crystal, space group, method, unit cell volume (12 atoms) [Å³]
LiNiP, Pnma, LDA, 142.0